DFT results

| Crystal | Symmetry | Method | Result |
|---|---|---|---|
| ZrSn₃S₄Se₄ | P2/m | PET-MAD-S 1.6+D3(BJ) (machine-learned potential) | volume of the conventional unit cell (Z = 1) 294.9 Å³ |
| Cu₂Ag | P6₃/mmc | PBEsol | volume of the conventional unit cell (6 atoms) 79.84 Å³; volume per atom 13.31 Å³ |